Computed values

Calculations on BiCa₂O₆P (Cmc2₁, orthorhombic) with r2SCAN yield a crystal density of 4.91 g/cm³, a formation energy ΔEcp relative to the most competing phases of -14 meV per atom and a cohesive energy Ec of 5.38 eV per atom.

Calculations on B₆Fe₂₁Mn₂ (Fm3̄m, cubic) with r2SCAN yield a crystal density of 7.35 g/cm³.